Simulation summary

When LiRh2Si in Immm is calculated with PBEsol+DMFT, the largest persistent d-electron local moment in the paramagnet is 0.032 Bohr magnetons, the maximum equal-time d-shell moment is 1.131 Bohr magnetons and the quasiparticle mass enhancement 1/Z is 1.090. When cubic NiTaF6 in No. 225 is calculated with PBEsol+DMFT, the largest persistent d-electron local moment in the paramagnet is 1.956 Bohr magnetons and the maximum equal-time d-shell moment is 1.971 Bohr magnetons. When tetragonal Sc5Co4Ni in No. 123 (+1.6% uniaxial strain along [100]) is calculated with PBEsol+DMFT, the largest persistent d-electron local moment in the paramagnet is 0.328 Bohr magnetons, the maximum equal-time d-shell moment is 1.444 Bohr magnetons and the quasiparticle mass enhancement 1/Z is 1.564. When NbRu2Mg in Fm-3m is calculated with PBEsol+DMFT, the largest persistent d-electron local moment in the paramagnet is 0.068 Bohr magnetons, the maximum equal-time d-shell moment is 1.696 Bohr magnetons and the quasiparticle mass enhancement 1/Z is 1.128. We ran PBEsol+DMFT on monoclinic Ti4Mo3 in No. 8 (-1% biaxial strain in the (010) plane) and found that its largest persistent d-electron local moment in the paramagnet is 0.174 Bohr magnetons, its maximum equal-time d-shell moment is 1.756 Bohr magnetons and its quasiparticle mass enhancement 1/Z is 1.156. When Nb2AlC MAX phase in No. 194 is calculated with PBEsol+DMFT, the largest persistent d-electron local moment in the paramagnet is 0.053 Bohr magnetons, the maximum equal-time d-shell moment is 1.696 Bohr magnetons and the quasiparticle mass enhancement 1/Z is 1.077. We ran PBEsol+DMFT on a Fe_Co center in tetragonal BaCo2P4 in No. 139 (1 in 8) and found that its largest persistent d-electron local moment in the paramagnet is 0.373 Bohr magnetons and its maximum equal-time d-shell moment is 1.694 Bohr magnetons. When monoclinic NiCu3 in No. 12 is calculated with PBEsol+DMFT, the largest persistent d-electron local moment in the paramagnet is 0.122 Bohr magnetons and the maximum equal-time d-shell moment is 0.963 Bohr magnetons.